DFT results

r2SCAN and HSE06 predicts that MoCuO<sub>3</sub>F<sub>2</sub> in P2<sub>1</sub>/m, no. 11 has a frequency of the most intense IR-active phonon of 555 1/cm, an IR intensity of the most intense mode of 2298 km/mol, a combined IR intensity of all vibrational modes of 7872 km/mol and a maximum polar LO phonon wavenumber of 1020 1/cm.
r2SCAN gives CaSeO4 in Cmce a frequency of the most intense IR-active phonon of 856 1/cm, an IR intensity of the most intense mode of 591 km/mol, a combined IR intensity of all vibrational modes of 2796 km/mol and a maximum polar LO phonon wavenumber of 956 1/cm.
r2SCAN+rVV10 and r2SCAN predicts that Ag<sub>2</sub>BaSiSe<sub>2</sub>S<sub>2</sub> in C2, no. 5 has a frequency of the most intense IR-active phonon of 518 1/cm, an IR intensity of the most intense mode of 576 km/mol, a combined IR intensity of all vibrational modes of 2162 km/mol and a maximum polar LO phonon wavenumber of 541 1/cm.
r2SCAN+rVV10 and r2SCAN predicts that CsSmCdTe3 in Cmcm has a frequency of the most intense IR-active phonon of 97 1/cm, an IR intensity of the most intense mode of 287 km/mol, a combined IR intensity of all vibrational modes of 792 km/mol and a maximum polar LO phonon wavenumber of 170 1/cm.
r2SCAN predicts that ScTaIr2Sb2 in Pmn21 has a frequency of the most intense IR-active phonon of 199 1/cm, an IR intensity of the most intense mode of 342 km/mol, a combined IR intensity of all vibrational modes of 1639 km/mol and a maximum polar LO phonon wavenumber of 273 1/cm.
r2SCAN+rVV10 and r2SCAN gives Ca<sub>6</sub>N<sub>2</sub>Te<sub>3</sub> in R-3c, no. 167 a frequency of the most intense IR-active phonon of 324 1/cm, an IR intensity of the most intense mode of 2491 km/mol, a combined IR intensity of all vibrational modes of 7950 km/mol and a maximum polar LO phonon wavenumber of 526 1/cm.
r2SCAN+rVV10 and r2SCAN gives Sb<sub>16</sub>Se<sub>21</sub>S<sub>3</sub> in P-1, no. 2 a frequency of the most intense IR-active phonon of 84 1/cm, an IR intensity of the most intense mode of 4457 km/mol, a combined IR intensity of all vibrational modes of 21540 km/mol and a maximum polar LO phonon wavenumber of 314 1/cm.
r2SCAN gives Ag<sub>5</sub>LaBa<sub>2</sub>S<sub>6</sub> in C2/m, no. 12 a frequency of the most intense IR-active phonon of 168 1/cm, an IR intensity of the most intense mode of 1109 km/mol, a combined IR intensity of all vibrational modes of 4115 km/mol and a maximum polar LO phonon wavenumber of 326 1/cm.
r2SCAN gives alpha-NdB<sub>3</sub>O<sub>6</sub> a frequency of the most intense IR-active phonon of 1419 1/cm, an IR intensity of the most intense mode of 2448 km/mol, a combined IR intensity of all vibrational modes of 10057 km/mol and a maximum polar LO phonon wavenumber of 1570 1/cm.
r2SCAN+rVV10 and r2SCAN gives SnCa<sub>2</sub>Se<sub>3</sub> in P-3m1, no. 164 a frequency of the most intense IR-active phonon of 179 1/cm, an IR intensity of the most intense mode of 935 km/mol, a combined IR intensity of all vibrational modes of 2235 km/mol and a maximum polar LO phonon wavenumber of 258 1/cm.
r2SCAN+U and HSE06 predicts that kieserite-type CoSO<sub>4</sub>·H<sub>2</sub>O has a frequency of the most intense IR-active phonon of 3358 1/cm, an IR intensity of the most intense mode of 2369 km/mol, a combined IR intensity of all vibrational modes of 7806 km/mol and a maximum polar LO phonon wavenumber of 3432 1/cm.
r2SCAN+rVV10 and r2SCAN predicts that K<sub>3</sub>BS<sub>3</sub> in P2<sub>1</sub>/c, no. 14 has a frequency of the most intense IR-active phonon of 809 1/cm, an IR intensity of the most intense mode of 620 km/mol, a combined IR intensity of all vibrational modes of 2089 km/mol and a maximum polar LO phonon wavenumber of 843 1/cm.